{"formula": "platinum(II) sulfide", "sg": "P4₂/m", "case": "(001)-plane biaxial strain: +1.5%, cell clamped out of plane", "xc": "SevenNet-l3i5 (machine-learned potential)", "lowest zone-centre optic mode frequency (negative when imaginary) [cm^-1]": 72.17}
{"formula": "Ta₂Mo₂CN", "sg": "Pm", "xc": "PET-OMAD-S (machine-learned potential)", "lowest zone-centre optic mode frequency (negative when imaginary) [cm^-1]": 124.5}
{"formula": "CrTiSi₃C₅", "sg": "P3m1", "case": "+1% biaxial strain parallel to (0001)", "xc": "DFT-r2SCAN", "lowest zone-centre optic mode frequency (negative when imaginary) [cm^-1]": 93.91}
{"formula": "CaMnAs (calcium manganese arsenide)", "sg": "P4/nmm", "xc": "rVV10", "lowest zone-centre optic mode frequency (negative when imaginary) [cm^-1]": 116.2}